Crystal & Space group & Method & Result \\
\hline
Zr3C2P & P63/mmc & HSE12s & conventional cell volume 175.8 Å³; number of atoms in the cell 12; volume per atom 14.65 Å³ \\
KSb3S6 & C2/c & DFT (r2SCAN) & cell volume (40 atoms) 1056 Å³ \\
Mg$_{5}$O$_{4}$F$_{2}$ & P-3m1 & DFT (r2SCAN) & cell volume V (Z = 1) 109.0 Å³; volume per atom 9.910 Å³ \\
Cu3Ti-type Cu$_{3}$Sn & - & SevenNet-l3i5 (machine-learned potential) & unit cell volume 115.3 Å³; number of formula units Z 2 \\
Si3Ge3N8 & R3 & DFT (PBEsol) & volume of the unit cell (hexagonal axes) 437.9 Å³; number of formula units Z 3 \\
Sc4Ga2O9 & P21/c & DFT (r2SCAN) & cell volume (60 atoms) 709.8 Å³; volume per atom 11.83 Å³ \\
NaFe2BiO6 & R3 & hybrid DFT (HSE06) & unit cell volume (hexagonal axes) 327.8 Å³; number of atoms in the cell 30 \\
Co2GeSi & P21 & DFT (PBEsol) & unit cell volume 89.85 Å³; number of atoms in the cell 8 \\
ordered Ta$_{5}$Mo$_{0.5}$W$_{0.5}$ & C2/m & DFT (r2SCAN) & conventional cell volume 422.5 Å³; number of atoms in the cell 24; volume per atom 17.60 Å³ \\
Ti$_{2}$VBi & P4/mmm & hybrid DFT (HSE06) & unit cell volume 69.88 Å³; number of formula units Z 1 \\
HgZnSTe & P3m1 & Stillinger-Weber (force field) & conventional cell volume 104.0 Å³; number of formula units Z 1 \\
AgCu$_{3}$ & P4/mmm & EAM (force field) & cell volume V 106.0 Å³; number of formula units Z 2 \\
Mg$_{2}$CoRhNi$_{4}$C$_{2}$ & I4/mmm & DFT (PBEsol) & unit cell volume 220.8 Å³; number of atoms in the cell 20 \\
Cs2ZnSe2 & I4/mmm & r2SCAN+rVV10 & unit cell volume 444.3 Å³; number of atoms in the cell 10 \\
C3H5ClN2Se & P21/c & rVV10 & conventional cell volume 613.7 Å³; number of atoms in the cell 48 \\
Zr$_{3}$GeO$_{8}$ & P-43m & MACE-MPA-0 (machine-learned potential) & unit-cell volume 134.9 Å³; number of formula units Z 1 \\